Computed values

With r2SCAN meta-GGA, we obtain for Sc4CoRu2In (R-3m) a single-crystal elastic constant C11 of 172 GPa, a single-crystal elastic constant C12 of 91.5 GPa, a single-crystal elastic constant C13 of 82.2 GPa, a single-crystal elastic constant C33 of 182 GPa, a single-crystal elastic constant C44 of 43.3 GPa and a single-crystal elastic constant C14 of -8.4 GPa.
Calculations on Ca2Cu3 (Immm) with r2SCAN meta-GGA yield a single-crystal elastic constant C11 of 104 GPa, a single-crystal elastic constant C12 of 54.0 GPa, a single-crystal elastic constant C13 of 36.0 GPa, a single-crystal elastic constant C22 of 92.0 GPa, a single-crystal elastic constant C23 of 32.0 GPa and a single-crystal elastic constant C33 of 71.5 GPa.
Calculations on LiBaBS₃ (No. 14) with r2SCAN meta-GGA yield a single-crystal elastic constant C46 of 5.1 GPa.
Calculations on SrCa2ZnO4 (Cmcm) with r2SCAN meta-GGA yield a single-crystal elastic constant C11 of 221 GPa, a single-crystal elastic constant C12 of 66.3 GPa, a single-crystal elastic constant C13 of 56.2 GPa, a single-crystal elastic constant C22 of 214 GPa, a single-crystal elastic constant C23 of 54.4 GPa and a single-crystal elastic constant C33 of 181 GPa.
With r2SCAN+rVV10, we obtain for Bi(NO₃)(SeO₃) (No. 15) a single-crystal elastic constant C46 of -3.0 GPa.
With r2SCAN+rVV10, we obtain for Mg₃HgSe₄ (No. 215) a single-crystal elastic constant C11 of 62.8 GPa, a single-crystal elastic constant C12 of 45.2 GPa and a single-crystal elastic constant C44 of 23.4 GPa.
Calculations on La₆UO₁₂ (No. 148) with r2SCAN meta-GGA yield a single-crystal elastic constant C15 of -2.2 GPa.
With r2SCAN+rVV10, we obtain for In₂Se₂S (No. 12) a single-crystal elastic constant C44 of 16.7 GPa, a single-crystal elastic constant C55 of 6.0 GPa, a single-crystal elastic constant C66 of 12.5 GPa, a single-crystal elastic constant C15 of -3.1 GPa, a single-crystal elastic constant C25 of -0.1 GPa and a single-crystal elastic constant C35 of -5.2 GPa.
Calculations on Ga₂GeO₅ (No. 58) with r2SCAN meta-GGA yield a single-crystal elastic constant C44 of 56.8 GPa, a single-crystal elastic constant C55 of 53.6 GPa and a single-crystal elastic constant C66 of 81.3 GPa.
With r2SCAN meta-GGA, we obtain for zirconium tetrafluoride (ZrF₄) (No. 2) a single-crystal elastic constant C44 of 27.9 GPa, a single-crystal elastic constant C55 of 26.5 GPa, a single-crystal elastic constant C66 of 88.6 GPa, a single-crystal elastic constant C14 of 7.5 GPa, a single-crystal elastic constant C15 of -16.9 GPa and a single-crystal elastic constant C16 of 25.1 GPa.
Calculations on ZrFeNiAl (No. 216) with r2SCAN meta-GGA yield a single-crystal elastic constant C11 of 235 GPa, a single-crystal elastic constant C12 of 97.8 GPa and a single-crystal elastic constant C44 of 79.4 GPa.
Calculations on Pb2PtO4 (Pbam) with r2SCAN meta-GGA yield a single-crystal elastic constant C11 of 48.2 GPa, a single-crystal elastic constant C12 of 65.6 GPa, a single-crystal elastic constant C13 of 39.2 GPa, a single-crystal elastic constant C22 of 107 GPa, a single-crystal elastic constant C23 of 43.8 GPa and a single-crystal elastic constant C33 of 161 GPa.